Computed values

the Mg0.125Cd0.0625Zn0.8125O/MgxZn1−xO (x = 0.0625) heterojunction, coherently strained to (0001)-oriented Mg0.0625Zn0.9375O was studied in HSE06 + SOC, where its CBO (Mg0.0625Zn0.9375O relative to Mg0.125Cd0.0625Zn0.8125O) equals 0.085 eV, its calculated energy gap of Mg0.125Cd0.0625Zn0.8125O equals 2.533 eV and its calculated energy gap of Mg0.0625Zn0.9375O equals 2.606 eV.
Within SevenNet-0 (machine-learned potential), ZnInAsSe in R3m (under biaxial strain of +4.5% in the (0001) plane, other dimensions fixed) is found to have a strain-induced change in total energy of 32.21 meV/atom and a ⟨σ_∥⟩ (tension positive) of 3.791 GPa.
Within hybrid DFT (HSE06), Ca3Mn(SO4)2(OH)6·3H2O in P63/mmc is found to have a calculated smallest valence-to-conduction band separation at the same k-point of 4.67 eV.
Within phonons at Γ and the response to a field (r²SCAN), ZnSb2O6 in P42/mnm is found to have a total (electronic + ionic) dielectric constant passed to AMSET of 11.7 and a polar phonon effective energy ħω_eff of 64 meV.
Within r²SCAN + SOC, electrons in the conduction band of Li4(OH)3Cl in P21/m is found to have a S (600 K, doping 1e+18 cm⁻³) of -520 uV/K, a S (600 K, doping 1e+19 cm⁻³) of -324 uV/K and a S (600 K, doping 1e+20 cm⁻³) of -144 uV/K.
Within rev-vdW-DF2, HfMoTeSe3 in P-3m1 is found to have a total magnetic moment per atom of 0.00 μ_B/atom.
Within DFT (r2SCAN), SrHg2In2 in I4/mmm is found to have a heat of formation of -0.42 eV/atom.
Within DFT (r2SCAN), KCu4(PO4)3 in P-1 is found to have a calculated smallest valence-to-conduction band separation at the same k-point of 1.32 eV.
Within r²SCAN+rVV10 shifted to the HSE06 gap, CsIrTe2 in R3m is found to have a refractive index n (λ → ∞) of 3.20, a high-frequency dielectric constant ε_∞ of 10.2, a RI at 589 nm of 4.58, a Δn (long-wavelength limit) of 0.533, a birefringence at 589 nm of 1.665 and an E_onset (direct absorption, α = 1/μm) of 1.82 eV.
Within r²SCAN+U, Cd5V3O(PO4)6 in C2/c is found to have a conduction-band density-of-states effective mass of 14 m₀, an electron effective density of states (Nc) at 300 K of 1.3e+21 cm^-3, an energy of the next same-spin conduction band above the lowest conduction band of 0.00 eV, a separation between the spin-up and spin-down conduction band minima of 0.18 eV, a m_h* of 28 m₀ and a valence band DOS mass of 11 m₀.
Zinc incorporated on the carbon sublattice in 4H-SiC (Wyckoff position 2b at (1/3, 2/3, 0.44)) was studied in r²SCAN with HSE06 band edges (remark: further charges may be stable), where its no. of unpaired e⁻ (charge +4) equals 0.00, its no. of unpaired e⁻ (charge +3) equals 1, its no. of unpaired e⁻ (charge -1) equals 1 and its no. of unpaired e⁻ (charge -2) equals 0.00.
La2Fe12Si7 in P-6 was studied in DFT (r2SCAN), where its heat of formation equals -0.23 eV/atom.
Cd3ZnSTe3 in Amm2 was studied in DFT (PBEsol), where its heat of formation equals -0.39 eV/atom.
Hole carriers in Ca2MgWN4 in Pmn21 was studied in r²SCAN + SOC, where its S (600 K, doping 1e+18 cm⁻³) equals 725 uV/K, its S (600 K, doping 1e+19 cm⁻³) equals 526 uV/K, its S (600 K, doping 1e+20 cm⁻³) equals 330 uV/K and its S (600 K, doping 1e+21 cm⁻³) equals 151 uV/K.
Within DFT (r2SCAN), YLu2Au3 in P4/mmm is found to have a V/N of 22.1 Å3/atom.
CsSc2F7 in Cmmm was studied in DFT (r2SCAN), where its average Cs Bader charge equals 0.94 e, its average Sc Bader charge equals 2.28 e and its average F Bader charge equals -0.78 e.
Within hybrid DFT (HSE06), Ti4RuNiAl6 in Imm2 is found to have a V/N of 14.9 Å3/atom.
Within DFT (r2SCAN), the 119Sn Mössbauer spectrum of Sr2Rh4Sn3 in Cmce is found to have an average isomer shift relative to CaSnO3 or SnO2 of 1.67 mm/s.
ScIn2AlN4 in Cmmm (at 4.5 GPa) was studied in hybrid DFT (HSE06), where its calculated bandgap energy equals 2.40 eV.
TaAlGe in Fdd2 was studied in DFT (r2SCAN), where its heat of formation equals -0.30 eV/atom.
Within DFT (r2SCAN), AgPdF3 in P21/m is found to have a c_v at 298 K of 0.402 J/(g K).
Within PET-OMat-S (machine-learned potential), ZrNb3MoN5 in Imm2 is found to have a heat of formation of -0.98 eV/atom.
Si(111) with a Hf5Si3 overlayer, with S segregated at the interface was studied in DFT (r2SCAN), where its specific interface energy γ_i equals 0.09 J/m^2.
CsNd3Se4 in P63/mmc was studied in r²SCAN+rVV10 (remark: 4f moments left out), where its total magnetic moment per atom equals 0.00 μ_B/atom.
Within DFT (r2SCAN), the (10-10) surface of MgLaAg2 in P63/mmc (8.3 Å film) is found to have a nearest-neighbor distance averaged over all atoms of 2.904 Å, a slab thickness d between the centres of the outermost atoms of 6.542 Å and a shortest interatomic distance d_min of 2.790 Å.
Fr2KTaTe4 in I-42m was studied in r²SCAN+rVV10, where its V/N equals 45.2 Å3/atom.
Fr2HfF6 in P-3m1 was studied in hybrid DFT (HSE06), where its calculated bandgap energy equals 8.96 eV.
Within DFT (LDA), Hf3TiSe8 in R-3m (with the lattice vectors of Hf3ZrSe8) is found to have a strong-absorption onset (α = 10 μm⁻¹) of 1.141 eV, a R at 589 nm of 37.55 %, a RI at 589 nm of 2.648, an optical constant k at λ = 589 nm of 1.911, a RI at 193 nm of 1.812 and an optical constant k at λ = 193 nm of 1.755.
Within GW (G0W0@r²SCAN), S substituting for F in SrPO3F in P21/c (1 in 4) is found to have a calculated largest eigenvalue gap in the neighborhood of the Fermi level of 4.438 eV and a calculated energy separation between the highest filled and lowest empty states of 3.100 eV.
Within r²SCAN+rVV10 with HSE06 band edges, Sn on Cd's site in BeCdSn2As4 in I-4 (in the growth that favours it most) (remark: further charges may be stable) is found to have a defect formation enthalpy with the Fermi energy at midgap of 0.50 eV.
Hole carriers in Ba3MgGe2 in Ibam was studied in r²SCAN + SOC (remark: The undoped crystal's own electrons and holes change the coefficient by 10 μV/K or more up to 10¹⁹ per cm³ at 600 K and up to 10²⁰ at 900 K, and the second set's often at heavier doping and lower temperature too. Those values, of which some even have their sign reversed, hang on the gap, and on giving electrons and holes the same relaxation time. r2SCAN usually makes a gap too narrow. HSE06 gives these bands a gap of 0.46 eV), where its S (300 K, doping 1e+18 cm⁻³) equals 527 uV/K, its S (300 K, doping 1e+19 cm⁻³) equals 350 uV/K, its S (300 K, doping 1e+20 cm⁻³) equals 206 uV/K and its S (300 K, doping 1e+21 cm⁻³) equals 65 uV/K.
CaGa2GeN4 in I-42m was studied in r²SCAN with the gap of HSE06, with independent particles, where its max. principal RI (λ = 532 nm) equals 2.39.